First-principles data

Compound  Symmetry  Method  Hyperbolic spectral bandwidth Δ(ħω) [eV]  Mean imaginary part of the interband dielectric function from 800 to 2500 nm
La6Zn5In  Cmmm  DFT (r2SCAN)  0.00  32
SrPt2Cu3  P6/mmm  DFT (r2SCAN)  0.00  29